{"formula": "ZrTiSi₄", "sg": "F222, no. 22", "xc": "optB86b-vdW", "unit-cell volume [Å³]": 370.1, "number of formula units Z": 4, "volume per atom [Å³]": 15.42}